Calculations on Rb2K2BeAsP in R3m with LDA yield a hole eff. mass (directional harmonic avg.) of 1.493 m0, a highest Γ-point phonon frequency of the simulation cell of 843.8 1/cm and a formation energy referenced to the R-3m phases of Rb2K2BeAs2 and Rb2K2BeP2 of 0.475 meV atom⁻¹. With r2SCAN, we obtain for Ba2Zn4In3Sn in P-4m2, no. 115 a barium electric field gradient (V_zz) of 3.49 ×10²¹ V/m², a Ba-site field-gradient asymmetry parameter of 0.54, an unsigned quadrupole coupling constant (QCC) of Ba of 19.9 MHz, a highest zero-field quadrupole resonance frequency of the Ba nuclei of 10.4 MHz, a tin electric field gradient (V_zz) of -14.4 ×10²¹ V/m² and a Sn-site field-gradient asymmetry parameter of 0.00. Calculations on dilute-limit Al incorporation in ZrCu4Ag in F-43m, no. 216 with r2SCAN (remark: it replaces Cu; with a chemical potential of -0.18 eV for the replaced atom) yield a ΔH_sol (elemental solute reference) of -0.89 eV. With r²SCAN+U, we obtain for ScMoO2 in C2/c, no. 15 a shear modulus of 64 GPa and an E of 167 GPa.